Simulation summary

Within r2SCAN with spin–orbit coupling, RuPd7Pt4 in P-3m1 is found to have a spin magnetisation of 0.15 T.
Within r2SCAN with spin–orbit coupling, tetragonal FePdAu in I4mm, tetragonal is found to have a spin magnetisation of 0.93 T.
Within r2SCAN with spin–orbit coupling, tetragonal MnPdPt<sub>2</sub> in P4/mmm, tetragonal is found to have a spin magnetisation of 0.93 T.
tetragonal Cr<sub>2</sub>Ni<sub>9</sub>Al in P4/mmm, tetragonal was studied in r2SCAN with spin–orbit coupling, where its spin magnetisation equals 0.31 T.
Within r2SCAN with spin–orbit coupling, Pd12Pt3Ag in P4/mmm is found to have a spin magnetisation of 0.24 T.
tetragonal NiPd<sub>6</sub>Cu in P4/mmm, tetragonal was studied in r2SCAN with spin–orbit coupling, where its spin magnetisation equals 0.27 T.
Within r2SCAN with spin–orbit coupling, orthorhombic Fe<sub>5</sub>Ni<sub>6</sub>Ir in Immm, orthorhombic is found to have a spin magnetisation of 1.66 T.
Ni2RhSn in C2/m was studied in r2SCAN with spin–orbit coupling, where its spin magnetisation equals 0.20 T.
MnNi9Al2 in P4/mmm was studied in r2SCAN with spin–orbit coupling, where its spin magnetisation equals 0.64 T.
Within r2SCAN with spin–orbit coupling, cubic Fe<sub>3</sub>Si in Pm-3n, cubic is found to have a spin magnetisation of 1.90 T. Experiment gives Fe3Si (Fm-3m) a saturation magnetisation of 1.24 T.
WCrMnAl in F-43m was studied in r2SCAN with spin–orbit coupling, where its spin magnetisation equals 0.45 T.
Within r2SCAN with spin–orbit coupling, tetragonal Fe<sub>2</sub>Ni<sub>9</sub>Ag in P4/mmm, tetragonal is found to have a spin magnetisation of 1.06 T.
V3Mn3Si2 in R32 was studied in r2SCAN with spin–orbit coupling, where its spin magnetisation equals 0.31 T.
Within r2SCAN with spin–orbit coupling, tetragonal Rb<sub>2</sub>NaNiF<sub>6</sub> in I4/mmm, tetragonal is found to have a spin magnetisation of 0.08 T.
Within r2SCAN with spin–orbit coupling, Ni2Pt in Immm is found to have a spin magnetisation of 0.63 T.
Within r2SCAN with spin–orbit coupling, tetragonal NiRhPd<sub>2</sub> in P4/mmm, tetragonal is found to have a spin magnetisation of 0.63 T.
Within r2SCAN with spin–orbit coupling, Co2NiIr in P2/m is found to have a spin magnetisation of 1.24 T.
triclinic C<sub>24</sub>H<sub>24</sub>MnN<sub>6</sub>O<sub>10</sub> in P-1, triclinic was studied in r2SCAN with spin–orbit coupling, where its spin magnetisation equals 0.10 T.